First-principles data

With r²SCAN+rVV10 shifted to the HSE06 gap, we obtain for KLaVS4 (P-1) a refractive index extrapolated to infinite wavelength of 2.36, a high-frequency dielectric constant ε∞ of 5.59, an index of refraction n for 589 nm light of 2.44, a double refraction at long wavelengths of 0.303, a Δn(589 nm) of 0.870 and an E_onset (direct absorption, α = 1/μm) of 1.85 eV. Calculations on CoNi2 (Cm) with r2SCAN meta-GGA yield a distance between nearest cobalt atoms of 2.45 Å, a distance between the nearest cobalt and nickel atoms of 2.45 Å and a distance between nearest nickel atoms of 2.45 Å. Calculations on TaRu5Ga4 (P4/mmm) with r2SCAN meta-GGA yield a Ta 5d partial density of states at the Fermi level per eV per Ta atom of 0.12, a Ru 4d partial density of states at the Fermi level per eV per Ru atom of 0.92, a Ga 4s partial density of states at the Fermi level per eV per Ga atom of 0.008 and a Ga 4p partial density of states at the Fermi level per eV per Ga atom of 0.12. With r2SCAN meta-GGA, we obtain for verneite (Na2Ca3Al2F14) a specific isochoric heat capacity cv at T = 298 K of 0.887 J g⁻¹ K⁻¹.